Calculated properties

r2SCAN meta-GGA run on Ti3CoIr2Al6 [Cmmm], at 5 GPa finished: N(E) within ~0.4 eV of EF = 0.590 states/eV per atom
optB88-vdW run on Fe4 Mn1 Ni4 Pd1 [No. 99], Pt incorporated on the Fe sublattice (site 2 of 4), Pt doping level: 12.5% finished: N(E) within ~0.4 eV of EF = 0.935 states/eV per atom, spin polarization near the Fermi level = -32.16 %, net spin magnetization integrated over the cell = 31.21 μ_B, largest on-site spin moment = 3.165 μ_B
SOGGA run on Al4 Co2 Ir1 Ni1 [No. 166] finished: N(E) within ~0.4 eV of EF = 0.458 states/eV per atom, spin polarization near the Fermi level = 3.09 %, largest on-site spin moment = 0.493 μ_B
DFT (PBEsol) run on Ca4 Cu3 Zn1 [No. 25], neutral Zn monovacancy, 32-atom simulation cell finished: N(E) within ~0.4 eV of EF = 0.618 states/eV per atom
DFT (PBEsol) run on MAX-phase Mo2GaC, In incorporated on the Mo sublattice, substituted fraction x = 1/16 finished: N(E) within ~0.4 eV of EF = 0.570 states/eV per atom
DFT-LDA run on Ge5 Sn1 [No. 11], (001) in-plane biaxial strain of +1.5% finished: N(E) within ~0.4 eV of EF = 0.081 states/eV per atom
r2SCAN meta-GGA run on Hf1 Pt1 S4 [No. 109] finished: N(E) within ~0.4 eV of EF = 0.325 states/eV per atom
SCAN+rVV10 run on B20 PtAl [No. 198], Mg incorporated on the Al sublattice, Mg doping level: 6.25% finished: N(E) within ~0.4 eV of EF = 0.275 states/eV per atom
MVS run on Co2 Mn1 [No. 227] finished: N(E) within ~0.4 eV of EF = 0.775 states/eV per atom, spin polarization near the Fermi level = -64.25 %, largest on-site spin moment = 3.627 μ_B
DFT (PBEsol) run on HfV3Co4Si4 [Pm] finished: N(E) within ~0.4 eV of EF = 0.775 states/eV per atom, mixing energy relative to HfCoSi and VCoSi in the Pnma structure = 17.09 meV per atom
r2SCAN meta-GGA run on As1 Cr1 Zr1 [No. 62] finished: N(E) within ~0.4 eV of EF = 0.392 states/eV per atom, G_VRH = 84.45 GPa, VRH-averaged elastic modulus E = 208.3 GPa, largest on-site spin moment = 3.064 μ_B, Poisson's ratio (Voigt–Reuss–Hill average) = 0.233, polycrystalline longitudinal sound velocity = 5.820 km s⁻¹
HISS run on Ag2 Ba5 Sn1 [No. 69] finished: N(E) within ~0.4 eV of EF = 0.717 states/eV per atom
r2SCAN meta-GGA run on Ba2 Pt3 Si4 Zn1 [No. 21], La incorporated on the Ba sublattice, substituted fraction x = 1/6 finished: N(E) within ~0.4 eV of EF = 0.421 states/eV per atom
OFR2 run on tungsten diselenide [No. 136] finished: N(E) within ~0.4 eV of EF = 0.615 states/eV per atom
DFT (PBEsol) run on Ir1 Ni2 Sc4 Zn1 [No. 166], neutral Zn monovacancy, 32-atom simulation cell finished: N(E) within ~0.4 eV of EF = 0.663 states/eV per atom
r²SCAN+SOC run on S2 Sc6 Se1 Te3 [No. 12] finished: N(E) within ~0.4 eV of EF = 0.465 states/eV per atom